DFT results

When Ta2PtPd (Cmmm) is calculated with r²SCAN, the softest optical mode frequency at q = 0 (negative if unstable) is 61.46 cm⁻¹.
We ran r²SCAN on Sr6S5Se (C2/m) and found that its softest optical mode frequency at q = 0 (negative if unstable) is 97.50 cm⁻¹.
We ran PBEsol on In5P2As2Sb (Imm2) and found that its softest optical mode frequency at q = 0 (negative if unstable) is 36.44 cm⁻¹, its average lattice thermal conductivity at 300 K is 11.15 W/(m K) and its orientation-averaged phonon thermal conductivity at 300 K for isotopically pure material is 11.18 W/(m K).
When Sb4Se3 (Pnma) (P = 1.5 GPa) is calculated with r²SCAN+D3(BJ), the softest optical mode frequency at q = 0 (negative if unstable) is 18.94 cm⁻¹.
When Cd2Mg3S2Te3 (R3m) (+2% biaxial strain in the (0001) plane, other dimensions held) is calculated with PET-MAD-S 1.6 (machine-learned potential), the softest optical mode frequency at q = 0 (negative if unstable) is 23.12 cm⁻¹.
When LuHAt2 (P63/mmc) (at 1 GPa) is calculated with PET-MAD-S 1.6+D3(BJ) (machine-learned potential), the softest optical mode frequency at q = 0 (negative if unstable) is 16.71 cm⁻¹.
We ran PBEsol on RhCo7 (P-6m2) and found that its softest optical mode frequency at q = 0 (negative if unstable) is 122.9 cm⁻¹.
We ran PBEsol on Cu2InScO4 (C2/m) and found that its softest optical mode frequency at q = 0 (negative if unstable) is 60.68 cm⁻¹, its average lattice thermal conductivity at 300 K is 13.29 W/(m K) and its orientation-averaged phonon thermal conductivity at 300 K for isotopically pure material is 13.40 W/(m K).
When NbSbP2O10 (P4mm) (under biaxial strain of +1.6% in the (001) plane, other dimensions fixed) is calculated with PBEsol, the softest optical mode frequency at q = 0 (negative if unstable) is 11.92 cm⁻¹.
We ran HSEsol on NbPd2 (I4/mmm) and found that its softest optical mode frequency at q = 0 (negative if unstable) is 148.2 cm⁻¹.
When PbSnTe2 (R3m) (uniaxial strain ∥ [1-100]: +2.4%) is calculated with HSE06, the softest optical mode frequency at q = 0 (negative if unstable) is 39.36 cm⁻¹.
When Si2CSn (Fmm2) ((010)-plane biaxial strain: +3%) is calculated with r²SCAN, the softest optical mode frequency at q = 0 (negative if unstable) is 144.0 cm⁻¹.